formula & space group & theory & remark & result \\
\hline
In2Sb4SnZn & I-42m & r2SCAN+SOC & The undoped crystal's own electrons and holes change the coefficient by 10 μV/K or more up to 10¹⁹ per cm³ at 300 K, up to 10¹⁹ at 600 K and up to 10²⁰ at 900 K, and the second set's often at heavier doping and lower temperature too. Those values, of which some even have their sign reversed, hang on the gap, and on giving electrons and holes the same relaxation time. r2SCAN usually makes a gap too narrow. HSE06 gives these bands a gap of 0.22 eV & undoped conductivity σ divided by scattering time τ at 300 K 0.33 ×10¹⁸ per Ω m s; undoped conductivity σ divided by scattering time τ at 600 K 1.2 ×10¹⁸ per Ω m s; undoped conductivity σ divided by scattering time τ at 900 K 2.8 ×10¹⁸ per Ω m s \\
CaAuSn & Pnma & r2SCAN meta-GGA & - & σ_abs/V for a small spherical nanoparticle in water at λ = 400–700 nm 15 μm²/μm³; σ_abs/V for a small spherical nanoparticle in water at λ = 700–1350 nm 6.2 μm²/μm³ \\
CGaHf2 & R3m & r2SCAN meta-GGA & - & unit-cell edge length a 3.265 Å; c 21.13 Å; theoretical density 11.20 g cm⁻³; nearest-neighbor distance averaged over all atoms 2.428 Å; minimum distance from Hf to its nearest neighbors 2.241 Å; d_max from Hf to its first coordination shell 2.282 Å \\
antiperovskite Fe3NPt & - & r2SCAN meta-GGA & - & modulus of rigidity (G) 75 GPa; tensile modulus 202 GPa \\
FeNiSi & Pnma & r2SCAN meta-GGA & - & modulus of rigidity (G) 85.4 GPa; tensile modulus 220 GPa; Poisson ratio 0.29; theoretical density 6.93 g cm⁻³; hydrostatic bulk modulus 168 GPa; universal anisotropy index A^U 0.88 \\
InPSZn & R3m & r2SCAN meta-GGA & - & conduction-band density-of-states effective mass 0.15 m₀; CB effective density of states at 300 K 1.5e+18 cm⁻³; ΔE to next CB 1.19 eV; effective mass of holes 0.48 m₀; m*_DOS,h 1.2 m₀; valence band effective density of states Nv at 300 K 3.2e+19 cm⁻³ \\
Ag2Al3Ca & P6/mmm & r2SCAN meta-GGA & - & n(Ag 4d) per atom summed over filled states 9.8; EF-referenced center of mass of the occupied Ag 4d partial DOS -5.85 eV; n(Al 3p) per atom summed over filled states 2.7; EF-referenced center of mass of the occupied Al 3p partial DOS -3.21 eV \\
B11H6NO18 & C2/c & r2SCAN+rVV10 & - & n(O 2p) per atom summed over filled states 4.9; DOS-weighted average of E − E_VBM over occupied O 2p states -3.10 eV \\